ordered SnTe0.2Se0.8 [C2/m] by r2SCAN + spin-orbit coupling (remark: The undoped crystal's own electrons and holes change the coefficient by 10 μV/K or more up to 10¹⁸ per cm³ at 300 K, up to 10¹⁹ at 600 K and up to 10²⁰ at 900 K, and the second set's often at heavier doping and lower temperature too. Those values, of which some even have their sign reversed, hang on the gap, and on giving electrons and holes the same relaxation time. r2SCAN usually makes a gap too narrow. HSE06 gives these bands a gap of 0.14 eV) => intrinsic conductivity per unit relaxation time (σ/τ) along the best-conducting principal axis at T = 300 K 0.37 ×10¹⁸ per Ω m s, intrinsic conductivity per unit relaxation time (σ/τ) along the best-conducting principal axis at T = 600 K 3.8 ×10¹⁸ per Ω m s, intrinsic conductivity per unit relaxation time (σ/τ) along the best-conducting principal axis at T = 900 K 10 ×10¹⁸ per Ω m s, second-highest principal conductivity over scattering time at 300 K without doping 0.34 ×10¹⁸ per Ω m s, second-highest principal conductivity over scattering time at 600 K without doping 3.6 ×10¹⁸ per Ω m s, second-highest principal conductivity over scattering time at 900 K without doping 10 ×10¹⁸ per Ω m s